Simulation summary

r²SCAN predicts that Ni$_3$PtSc$_4$ in No. 166 has a density of states at the Fermi level with spin-orbit coupling of 0.67 per eV per atom and a binding energy per atom relative to free atoms (SOC included) of 5.04 eV per atom.
r²SCAN gives Ag$_2$AuSr$_6$ in No. 14 a density of states at the Fermi level with spin-orbit coupling of 0.74 per eV per atom.
r²SCAN predicts that LaPd2Sn in P63/mmc has a density of states at the Fermi level with spin-orbit coupling of 0.61 per eV per atom.
r²SCAN predicts that As$_4$HfNi$_2$Pd$_2$TiZr in No. 6 has a density of states at the Fermi level with spin-orbit coupling of 0.10 per eV per atom.
r²SCAN predicts that C$_2$La$_9$Sn$_3$ in No. 164 has a density of states at the Fermi level with spin-orbit coupling of 0.77 per eV per atom.
r²SCAN predicts that FeO$_6$RuSn in No. 102 has a density of states at the Fermi level with spin-orbit coupling of 0.04 per eV per atom.
r²SCAN gives AgAuGa$_2$O$_4$ in No. 187 a density of states at the Fermi level with spin-orbit coupling of 0.016 per eV per atom.
r²SCAN gives Hf$_3$V$_8$W in No. 156 a density of states at the Fermi level with spin-orbit coupling of 1.39 per eV per atom and a binding energy per atom relative to free atoms (SOC included) of 5.22 eV per atom.
r2SCAN+rVV10 gives Mn$_3$S$_8$Te in No. 166 a density of states at the Fermi level with spin-orbit coupling of 0.23 per eV per atom.
r²SCAN predicts that GaInIr in No. 62 has a density of states at the Fermi level with spin-orbit coupling of 0.28 per eV per atom.
r²SCAN gives CuMnO$_6$Pt in No. 163 a density of states at the Fermi level with spin-orbit coupling of 0.27 per eV per atom and a binding energy per atom relative to free atoms (SOC included) of 4.21 eV per atom.
r²SCAN predicts that Cr$_2$Pd$_4$Pt$_3$ in No. 12 has a density of states at the Fermi level with spin-orbit coupling of 1.09 per eV per atom.
r²SCAN predicts that CaRh$_4$Sn$_3$Sr$_2$ in No. 115 has a density of states at the Fermi level with spin-orbit coupling of 0.46 per eV per atom.
r²SCAN predicts that GaPt$_2$Si in No. 11 has a density of states at the Fermi level with spin-orbit coupling of 0.23 per eV per atom.
r²SCAN predicts that MnPt$_2$Sr$_2$ in No. 71 has a density of states at the Fermi level with spin-orbit coupling of 0.51 per eV per atom.
r2SCAN+rVV10 gives Ac$_3$NSn in No. 221 a density of states at the Fermi level with spin-orbit coupling of 0.58 per eV per atom.